Simulation summary

| Compound | Method | Remark | Cahill–Pohl κ_min at room temperature [W/m·K] | High-temperature limit of the Cahill-Pohl minimum thermal conductivity [W/m·K] | Longitudinal sound speed c_L [km s⁻¹] | S-wave velocity [km s⁻¹] |
|---|---|---|---|---|---|---|
| amorphous Al75Ti25 oxide | r²SCAN+rVV10 | a learned potential made the glass | 1.4 | 1.8 | 7.67 | 4.14 |
| melt-quenched amorphous Hf17.5Si8Lu5.6Al3.8O65.1 | r²SCAN+rVV10 | a learned potential made the glass | 0.88 | 0.97 | 4.62 | 2.50 |